Calculated properties

PET-OMAD-S (machine-learned potential) run on Zr2TiNi (space group P4/mmm, tetragonal) finished: bulk elastic modulus = 109 GPa
r²SCAN with HSE06 band edges run on zinc silicate-II, Si vacancy defect, Δμ at the growth limit of lowest defect ΔH_f finished: defect formation energy with E_F halfway between the VBM and CBM = 6.99 eV